Computed values

## Au3PdSr4 (Pmm2, No. 25)
r2SCAN results
elastic constant C44: 24.0 GPa
elastic constant C55: 18.5 GPa
elastic constant C66: 24.9 GPa

## BaNiSn2 (R-3m)
r2SCAN+SOC results
cell volume per atom: 27 Å³ per atom

## CaBi2SnO8 (Cmmm), at 600 K
r2SCAN results
Λ_median of heat-carrying phonons: 23 nm
median velocity of the phonons responsible for heat conduction: 3.0 km s⁻¹
median heat-carrier lifetime: 7.7 ps

## ZrCu6Zn6 (Immm)
r2SCAN results
E_form: -0.2 eV per atom

## Ga2NaBr3 (I4/mmm, No. 139)
r2SCAN+rVV10 results
mean Bader basin volume V_Bader of Na: 9.8 Å^3
mean Bader basin volume V_Bader of Ga: 23.8 Å^3
mean Bader basin volume V_Bader of Br: 38.1 Å^3

## AuLa2Si (Amm2, No. 38)
PBEsol+D3(BJ) results
E_form: -0.7 eV per atom

## Cr2MgF12 (P-1, No. 2)
r2SCAN+U+rVV10 results
E_hull: 0.0 meV/atom
volumetric mass density: 3.35 g/cc

## RbSb2Se4 (P-1, No. 2)
r2SCAN + SOC results
remark: The undoped crystal's own electrons and holes change the coefficient by 10 μV/K or more up to 10¹⁸ per cm³ at 900 K, and the second set's often at heavier doping and lower temperature too. Those values hang on the gap, and on giving electrons and holes the same relaxation time. r2SCAN usually makes a gap too narrow. HSE06 gives these bands a gap of 1.56 eV
intrinsic carrier conc. (T = 600 K): 1.1e+15 cm^-3
intrinsic carrier conc. (T = 900 K): 1.2e+17 cm^-3

## V2Pd9Sb (P4/mmm)
r2SCAN results
mean Bader basin volume V_Bader of V: 10.3 Å^3
mean Bader basin volume V_Bader of Pd: 16.0 Å^3
mean Bader basin volume V_Bader of Sb: 17.0 Å^3

## Na2PtO3 (Fddd), electrons
r2SCAN + SOC results
thermopower at 900 K for a doping level of 1e+18 cm⁻³: -766 μV K⁻¹
thermopower at 900 K for a doping level of 1e+19 cm⁻³: -567 μV K⁻¹
thermopower at 900 K for a doping level of 1e+20 cm⁻³: -369 μV K⁻¹
thermopower at 900 K for a doping level of 1e+21 cm⁻³: -174 μV K⁻¹

## C2H2N4O3 (P21/c, No. 14)
HSE06 results
computed band gap: 3.2 eV

## CuPt9Zr2 (P4/mmm, No. 123)
r2SCAN results
cell volume per atom: 16 Å³ per atom

## SnSc2 (P63/mmc, No. 194)
r2SCAN results
volumetric mass density: 5.09 g/cc
energy above the convex hull of competing phases: 32 meV/atom
cohesive energy E_c: 4.41 eV per atom
electronic DOS g(E_F): 0.46 per eV per atom

## Rh6WTa (P4/mmm, No. 123)
r2SCAN results
computed band gap with SOC: 0.00 eV

## beta-InSe (P63/mmc)
rev-vdW-DF2 results
volumetric mass density: 5.36 g/cc
energy above the convex hull of competing phases: -18 meV/atom
observed: density = 5.55 g/cm³ (hexagonal)

## WTi5 (P-62m, No. 189)
r2SCAN results
CIE 1976 lightness: 82
a* (CIELAB colour): 3
CIELAB b*: 4
C*: 5